Calculated properties

When half-Heusler SnPdTi is calculated with DFT (r2SCAN), the unit cell volume (12 atoms) is 235.4 Å³.

We ran DFT (PBEsol) on AlGa2YN4 (P-42m, No. 111) and found that its unit cell volume is 100.9 Å³ and its number of formula units Z is 1.

When BaMnO3 (barium manganite) (P63mc, No. 186) is calculated with MS2, the volume of the unit cell is 134.8 Å³, the number of formula units Z is 2 and the volume per atom is 13.48 Å³.

We ran DFT (LDA) on Bi2Ni2LaMg (P-3m1, No. 164) and found that its unit cell volume is 123.8 Å³, its number of formula units Z is 1 and its volume per atom is 20.64 Å³.

When Sc2KOTe2 (P4/mmm, No. 123) is calculated with DFT (r2SCAN), the conventional cell volume (6 atoms) is 154.2 Å³.

We ran DFT (PBEsol) on In4BP3As2 (Imm2, No. 44) and found that its cell volume (Z = 2) is 459.8 Å³.

When ThSi2 (thorium disilicide) (P6/mmm, No. 191) is calculated with DFT (PBEsol), the unit cell volume is 59.72 Å³ and the number of formula units Z is 1.

We ran DFT (r2SCAN) on Pt4Rh2Si3 (I4/mmm, No. 139) and found that its volume of the conventional unit cell (18 atoms) is 269.8 Å³.

We ran PET-MAD-S 1.6 (machine-learned potential) on SnGeSb (P-3m1, No. 164) and found that its cell volume V is 207.9 Å³ and its number of atoms in the cell is 6.

When Al3Ni2Co (P2/m, No. 10) is calculated with DFT (PBE), the cell volume V (12 atoms) is 144.1 Å³.

We ran r2SCAN+D3(BJ)-ATM on ZrWAlC (P-3m1) and found that its unit cell volume (8 atoms) is 119.9 Å³.

When In2Cd2Zn3S8 (F222, No. 22) is calculated with PET-OMAD-S (machine-learned potential), the volume of the conventional unit cell is 1355 Å³, the number of atoms in the cell is 60 and the volume per atom is 22.58 Å³.

When Ba2TaSnO6 (P4/mmm) is calculated with DFT (PBEsol), the cell volume is 143.7 Å³ and the number of atoms in the cell is 10.

We ran DFT (PBEsol) on TiRb4Se4 (P-43m, No. 215) and found that its conventional cell volume is 318.2 Å³ and its number of formula units Z is 1.

We ran DFT (r2SCAN) on monoclinic nickel diphosphide (C2/c, No. 15) and found that its unit-cell volume (Z = 4) is 176.3 Å³.

When CuLa3O6 (P2/m, No. 10) is calculated with DFT (r2SCAN), the cell volume V is 148.6 Å³ and the number of formula units Z is 1.

When TaP (tantalum phosphide) (I41md, No. 109) is calculated with r2SCAN+rVV10, the volume of the unit cell is 125.0 Å³ and the number of atoms in the cell is 8.

When ReO2Cl2 (C2/m, No. 12) is calculated with r2SCAN+rVV10, the conventional cell volume (Z = 4) is 378.6 Å³ and the volume per atom is 18.93 Å³.

We ran r2SCAN+rVV10 on IrSbTe (Pca21) and found that its unit cell volume is 265.2 Å³ and its number of formula units Z is 4.

When AuAgI2 (I4/mcm, No. 140) is calculated with DFT (PBEsol), the unit cell volume (Z = 4) is 415.4 Å³.

We ran DFT (r2SCAN) on Ti2Ni3Si4 (Cmce) and found that its cell volume is 446.8 Å³, its number of formula units Z is 4 and its volume per atom is 12.41 Å³.

When NaMgAlP2 (P21/c) is calculated with DFT (r2SCAN), the volume of the conventional unit cell is 414.0 Å³ and the number of formula units Z is 4.

When Ir2Ti4Si3Ge (Amm2, No. 38) is calculated with hybrid DFT (HSE06), the unit cell volume is 293.2 Å³, the number of formula units Z is 2 and the volume per atom is 14.66 Å³.

We ran hybrid DFT (HSE06) on Zn3Mg3S2Se2Te2 (C2, No. 5) and found that its unit cell volume (24 atoms) is 611.6 Å³.

We ran DFT (PBEsol) on Sn4ZnAlIn4Mg2 (I222, No. 23) and found that its unit-cell volume is 583.8 Å³ and its number of formula units Z is 2.

We ran r2SCAN+U on CoAc2TlO6 (P4mm, No. 99) and found that its unit cell volume is 154.4 Å³, its number of formula units Z is 1 and its volume per atom is 15.44 Å³.

We ran DFT (PBEsol) on C15 Co2Ti (Fd-3m, No. 227) and found that its volume of the conventional unit cell (24 atoms) is 280.3 Å³ and its volume per atom is 11.68 Å³.

When Ag3Pd2 (P-3m1, No. 164) is calculated with DFT (PBEsol), the cell volume (Z = 1) is 88.99 Å³.

When Cs3TeO3F3 (R3) is calculated with SevenNet-l3i5 (machine-learned potential), the cell volume (hexagonal axes) is 674.6 Å³ and the number of atoms in the cell is 30.

We ran DFT (PBEsol) on CaSc2Ni3 (P4/mmm) and found that its volume of the conventional unit cell (Z = 1) is 98.79 Å³.

When Pt24Fe7 (Pm-3m, No. 221) is calculated with DFT (r2SCAN), the unit-cell volume is 464.1 Å³ and the number of formula units Z is 1.

When CoMnS2 (P-4m2, No. 115) is calculated with rev-vdW-DF2, the unit cell volume (Z = 1) is 64.21 Å³.